We ran PBEsol on NiB (Cmcm) and found that its minimum optical phonon frequency ω_min at the Γ point (imaginary modes negative) is 206.3 cm⁻¹, its linear CTE α_avg (300 K) is 8.481 10⁻⁶/K, its average Grüneisen parameter at 300 K is 1.808, its molar heat capacity at constant pressure and 300 K is 37.88 J/(mol K) and its 298.15 K entropy is 34.46 J/(mol K). Experiment gives it a heat capacity of 34.63 J/(mol K) (298.15 K) and a standard entropy of 30.1 J/(mol K) (298 K).
When Ni₅Sb₂:Fe,In (6 Fe_Ni per 20 Ni sites, 2 In_Sb per 8 Sb sites) is calculated with r2SCAN (remark: it fails the test of stability), the relative formation volume ΔVf/V_elements is -16.4 %, the ΔHf is -0.0268 eV/atom and the decomposition energy (compound minus competing phases) is 0.16 eV/atom.
We ran r2SCAN on Ca2CuZn (P4/mmm) and found that its energy above the convex hull is 88 meV per atom, its cohesive energy Ec is 2.48 eV per atom, its D(EF) is 0.72 per eV per atom, its band-structure Sommerfeld coefficient γ_band is 6.76 mJ/(mol K²) and its D_calc is 3.74 g cm⁻³.
When double perovskite Sr₂YSbO₆ is calculated with r2SCAN, the heat capacity Cv at 50 K is 38 J/(mol K), the heat capacity Cv at 100 K is 96 J/(mol K), the heat capacity Cv at 200 K is 167 J/(mol K), the heat capacity Cv at 298 K is 201 J/(mol K), the heat capacity Cv at 600 K is 235 J/(mol K) and the heat capacity Cv at 1000 K is 244 J/(mol K).
When BiIrO₄ (C2/c) is calculated with r2SCAN, the heat capacity Cv at 50 K is 23.4 J/(mol K), the heat capacity Cv at 100 K is 52.2 J/(mol K), the heat capacity Cv at 200 K is 94.2 J/(mol K), the heat capacity Cv at 298 K is 116.4 J/(mol K), the heat capacity Cv at 600 K is 139.2 J/(mol K) and the heat capacity Cv at 1000 K is 145.8 J/(mol K).
When A15 Cr₃Si is calculated with PBEsol+DMFT, the coefficient of the T-linear term in the electronic heat capacity is 8.288 mJ/(mol K²).
When Cu₆₄La₂₃Ti₁₃ metallic glass is calculated with r2SCAN (remark: a learned potential made the glass), the vibrational entropy S_vib at 300 K is 4.86 k_B per atom and the ZPE is 24.4 meV per atom.
When TaNiPd₂ (I4/mmm) is calculated with r2SCAN, the energy above the convex hull is 42 meV per atom, the cohesive energy Ec is 5.60 eV per atom, the D(EF) is 0.37 per eV per atom, the band-structure Sommerfeld coefficient γ_band is 3.52 mJ/(mol K²), the D_calc is 13.23 g cm⁻³ and the formation enthalpy with spin-orbit coupling is -0.396 eV per atom.